DFT (r2SCAN) run on KCa2Ta3O10 in #123 finished: electron density of states mass = 0.89 m_e, effective density of conduction states at 300 K = 2.1e+19 per cm³, distance to the next conduction band = 0.24 eV, hole mass = 3.4 m_e, hole density of states mass = 9.5 m_e, effective density of valence states at 300 K = 7.3e+20 per cm³
DFT (r2SCAN) run on Na5Nd4Ge4O16F in #82 (remark: signs depend on the cell's orientation) finished: second-harmonic coefficient (d31) = -0.32 pm/V, second-harmonic coefficient (d14) = 0.03 pm/V